Simulation summary

* cubic Mn₄CuS₈ in F4̄3m, #216: PET-OMat-S (machine-learned potential) (remark: not the ground state) V/N 17.4 Å3/atom
* monoclinic ordered CoAs₀.₅P₀.₅ in P2₁/m, #11: r2SCAN J_s 0.15 T, P(E_F) 48 %
* Fm-3m Ni(100) on Fm-3m BaO(100): r²SCAN+rVV10 (remark: this method failed a lab check: work of separation) ideal work of separation 1.03 J/m2
* monoclinic MgHgZnTe₃ in Cm, #8: r²SCAN+D4 hole effective mass m_h* harmonically averaged over directions 0.253 m_e
* monoclinic ordered Cd₀.₇₅Hg₀.₂₅Se in Cm, #8: Stillinger-Weber (force field) V/N 27.8 Å3/atom
* orthorhombic BaInF₅ in Immm, #71: r2SCAN m*_DOS (electrons) 0.62 m_e, effective density of states for electrons at T = 300 K 1.2e+19 cm⁻³, CB1–CB2 separation 2.91 eV, hole effective mass 1.5 m_e, effective hole mass for density of states calculations 5.7 m_e, hole effective density of states (Nv) at 300 K 3.4e+20 cm⁻³
* Sr2Pt3Ge5 in Ibam: r2SCAN computed energy gap including spin-orbit interaction 0.00 eV
* tetragonal Y₄Bi₃Te in I4/mmm, #139: r²SCAN+rVV10 principal component of the electric field gradient at the tellurium site -0.16 ×10²¹ V/m², quadrupole asymmetry parameter for tellurium 0.00
* Ca3CoIrO6 in C2/c: r²SCAN+U elastic stiffness constant C44 44.3 GPa, elastic stiffness constant C55 69.0 GPa, elastic stiffness constant C66 32.9 GPa, elastic stiffness constant C15 17.9 GPa, elastic stiffness constant C25 -17.2 GPa, elastic stiffness constant C35 10.8 GPa
* TaV3Se8 in R-3m: r²SCAN + SOC magnetic anisotropy constant K -1.85 MJ/m³, magnetic anisotropy ΔE -1.0 meV per magnetic atom, spin part of the magnetisation 0.18 T
* tetragonal beryllium selenide in P4/nmm, #129: HSE06+D3 lowest Γ-point phonon frequency excluding acoustic modes (imaginary reported as negative) 136.8 cm⁻¹
* witherite (barium carbonate) in Pnma, #62, substitutional N impurity at the O site (NO), site 4c at 0.09 0.25 0.6, in the growth that favours it most: r²SCAN with HSE06 band edges (remark: further charges may be stable) defect formation energy at mid-gap 2.08 eV